We ran r²SCAN on tetragonal Ca₂Ga₂Rh₅Sn (P4/mbm, #127) and found that its energy above the convex hull is 0.0 meV/atom, its atomization energy per atom is 4.70 eV per atom, its density of states at the Fermi level is 0.31 per eV per atom, its unrenormalized Sommerfeld coefficient γ0 is 7.2 mJ/(mol K²), its mass per unit volume is 8.31 g/cm^3 and its heat of formation with spin-orbit effects included is -0.664 eV per atom.

When tetragonal CrNi₁₅Zn₄ (P4/mmm, #123) is calculated with r²SCAN, the energy above the convex hull is 13 meV/atom, the atomization energy per atom is 4.05 eV per atom, the density of states at the Fermi level is 0.67 per eV per atom, the unrenormalized Sommerfeld coefficient γ0 is 31.8 mJ/(mol K²) and the mass per unit volume is 9.02 g/cm^3.

When DyRe2 (P63/mmc) is calculated with r²SCAN (remark: 4f levels left out), the energy above the convex hull is 0.0 meV/atom, the density of states at the Fermi level is 0.72 per eV per atom, the unrenormalized Sommerfeld coefficient γ0 is 5.07 mJ/(mol K²), the mass per unit volume is 16.04 g/cm^3 and the heat of formation with spin-orbit effects included is -0.275 eV per atom.

We ran r²SCAN on Hf3Ag2In3 (Immm) and found that its energy above the convex hull is 37 meV/atom, its atomization energy per atom is 4.16 eV per atom, its density of states at the Fermi level is 0.40 per eV per atom, its unrenormalized Sommerfeld coefficient γ0 is 7.52 mJ/(mol K²), its mass per unit volume is 11.24 g/cm^3 and its heat of formation with spin-orbit effects included is -0.158 eV per atom.

When tetragonal AcFeHP (P4/nmm, #129) is calculated with r²SCAN, the energy above the convex hull is 43 meV/atom, the atomization energy per atom is 4.33 eV per atom, the density of states at the Fermi level is 0.10 per eV per atom, the unrenormalized Sommerfeld coefficient γ0 is 0.96 mJ/(mol K²), the mass per unit volume is 7.50 g/cm^3 and the heat of formation with spin-orbit effects included is -0.856 eV per atom.

When tetragonal Ga₂NbRh₃ (P4/mmm, #123) is calculated with r²SCAN, the energy above the convex hull is 13 meV/atom, the atomization energy per atom is 5.43 eV per atom, the density of states at the Fermi level is 0.32 per eV per atom, the unrenormalized Sommerfeld coefficient γ0 is 4.56 mJ/(mol K²) and the mass per unit volume is 10.54 g/cm^3.

When Ti3Ru4Zn (P4/mmm) is calculated with r²SCAN, the energy above the convex hull is 8 meV/atom, the atomization energy per atom is 5.74 eV per atom, the density of states at the Fermi level is 0.47 per eV per atom, the unrenormalized Sommerfeld coefficient γ0 is 8.88 mJ/(mol K²) and the mass per unit volume is 9.00 g/cm^3.

When orthorhombic CuInMgRh (Pmmm, #47) is calculated with r²SCAN, the energy above the convex hull is 60 meV/atom, the atomization energy per atom is 3.69 eV per atom, the density of states at the Fermi level is 0.42 per eV per atom, the unrenormalized Sommerfeld coefficient γ0 is 4.00 mJ/(mol K²) and the mass per unit volume is 8.10 g/cm^3.

When tetragonal CaLa₂Te₂ (P4/mbm, #127) is calculated with r2SCAN+rVV10, the energy above the convex hull is 103 meV/atom, the atomization energy per atom is 4.55 eV per atom, the density of states at the Fermi level is 0.82 per eV per atom, the unrenormalized Sommerfeld coefficient γ0 is 9.65 mJ/(mol K²), the mass per unit volume is 5.93 g/cm^3 and the heat of formation with spin-orbit effects included is -1.404 eV per atom.

We ran r²SCAN on orthorhombic InPdZn₂ (Cmcm, #63) and found that its energy above the convex hull is 105 meV/atom, its atomization energy per atom is 2.64 eV per atom, its density of states at the Fermi level is 0.31 per eV per atom, its unrenormalized Sommerfeld coefficient γ0 is 2.88 mJ/(mol K²) and its mass per unit volume is 8.59 g/cm^3.

We ran r²SCAN on monoclinic B₂Co₂Nd (P2₁/c, #14) and found that its energy above the convex hull is 57 meV/atom, its density of states at the Fermi level is 0.44 per eV per atom, its unrenormalized Sommerfeld coefficient γ0 is 5.15 mJ/(mol K²) and its mass per unit volume is 7.56 g/cm^3.

We ran r²SCAN on orthorhombic NbW (Cmmm, #65) and found that its energy above the convex hull is 18 meV/atom, its atomization energy per atom is 7.24 eV per atom, its density of states at the Fermi level is 0.60 per eV per atom, its unrenormalized Sommerfeld coefficient γ0 is 2.84 mJ/(mol K²), its mass per unit volume is 13.72 g/cm^3 and its heat of formation with spin-orbit effects included is -0.033 eV per atom.

We ran r²SCAN on orthorhombic Hf₂RuSi₂ (Immm, #71) and found that its energy above the convex hull is 38 meV/atom, its atomization energy per atom is 6.57 eV per atom, its density of states at the Fermi level is 0.44 per eV per atom, its unrenormalized Sommerfeld coefficient γ0 is 5.25 mJ/(mol K²), its mass per unit volume is 10.53 g/cm^3 and its heat of formation with spin-orbit effects included is -0.902 eV per atom.

When orthorhombic Cu₂S₆Ta₃ (Cmc2₁, #36) is calculated with r²SCAN, the energy above the convex hull is 0.0 meV/atom, the atomization energy per atom is 5.54 eV per atom, the density of states at the Fermi level is 0.26 per eV per atom, the unrenormalized Sommerfeld coefficient γ0 is 6.7 mJ/(mol K²), the mass per unit volume is 7.51 g/cm^3 and the heat of formation with spin-orbit effects included is -1.040 eV per atom.

We ran r²SCAN on orthorhombic CaMg₂Zn (Cmcm, #63) and found that its energy above the convex hull is 0.0 meV/atom, its atomization energy per atom is 1.92 eV per atom, its density of states at the Fermi level is 0.51 per eV per atom, its unrenormalized Sommerfeld coefficient γ0 is 4.84 mJ/(mol K²) and its mass per unit volume is 2.65 g/cm^3.

We ran r²SCAN on cubic Hf₄N (Pm3̄m, #221) and found that its energy above the convex hull is 82 meV/atom, its atomization energy per atom is 6.81 eV per atom, its density of states at the Fermi level is 0.86 per eV per atom, its unrenormalized Sommerfeld coefficient γ0 is 10.10 mJ/(mol K²), its mass per unit volume is 13.32 g/cm^3 and its heat of formation with spin-orbit effects included is -0.764 eV per atom.